Computed values

Compound	Symmetry	Method	Remark	Result
CoF₆Zr	R3̄	DFT-HSE06	other calculations of this phase find no net moment	total magnetic moment 3.00 μB/formula unit
Dy₂Ir₂Sn	C2/c	DFT-r2SCAN	4f moments left out	magnetic moment 0.00 μB/formula unit
CrBO4	I-4	DFT-PBEsol	another spin order may be lower	total spin moment per formula unit 1.00 μB
YCr3(BO3)4	R32	DFT-PBE	-	net magnetic moment per formula unit 3.0 μB
Ag₃MnTi₄	P4/mmm	DFT-HSE06	another spin order may be lower	magnetic moment 2.44 μB per formula unit
CrKS₂	P3̄m1	HSEsol	another spin order may be lower	magnetic moment 3.0 μB/formula unit
cubic H₃Sc	-	r²SCAN+rVV10	-	net magnetic moment per formula unit 0.00 μB
Ga₂ZnZr	P4/mmm	DFT-r2SCAN	-	net magnetic moment 0.00 μB per formula unit
YCo3Al2	P6/mmm	DFT-r2SCAN	-	magnetic moment per formula unit 0.00 μB
AsCa₄S₄Sc	I4/mmm	DFT-r2SCAN	-	net magnetic moment per formula unit 0.00 μB
K₅H(CN₂)₂	P4/ncc	r²SCAN+rVV10	-	total spin moment 0.00 μB per formula unit
Hf₂Sb₃V	Cmcm	DFT-PBE	-	magnetic moment 0.00 μB/formula unit